Simulation summary

Sc3ZrZn4 (P4/mmm) was studied in r²SCAN, where its distance to the convex hull equals 5 meV/atom, its crystal binding energy relative to isolated atoms equals 3.34 eV atom⁻¹, its total density of states (TDOS) at E_F equals 0.71 per eV per atom, its bare Sommerfeld coefficient equals 13.36 mJ/(mol K²) and its volumetric mass density equals 5.49 g/cm^3.